First-principles data

Task: estimate the r²SCAN+rVV10 result for BaBi2F12 (P1).
Answer: shear modulus 7.5 GPa, Young's modulus E 20.3 GPa, Poisson's ratio 0.35, density ρ 5.64 g/cc, K 21.5 GPa and universal anisotropy index A^U 8.2